First-principles data

r2SCAN run on monoclinic MgZnSSe (Cc) finished: density = 3.666 g/cm³, average nearest-neighbor distance = 2.403 Å, lattice parameter along the a axis = 8.033 Å, unit-cell parameter b = 8.032 Å, unit-cell parameter c = 6.895 Å, conventional unit-cell parameter β = 125.2 °
r2SCAN run on cubic Ca3PN (Pm-3m) finished: density = 2.64 g/cm³, decomposition energy (negative if stable) = 28 meV atom⁻¹, crystal binding energy relative to isolated atoms = 4.10 eV per atom
r2SCAN run on tetragonal MnAuSi2 (P4/nmm) finished: density = 9.75 g/cm³, decomposition energy (negative if stable) = 73 meV atom⁻¹, crystal binding energy relative to isolated atoms = 4.13 eV per atom, density of states at the Fermi energy = 0.22 per eV per atom
r2SCAN+rVV10 run on Na3LuY2(P2S6)3 (P1) finished: density = 2.84 g/cm³, decomposition energy (negative if stable) = 38 meV atom⁻¹, crystal binding energy relative to isolated atoms = 4.15 eV per atom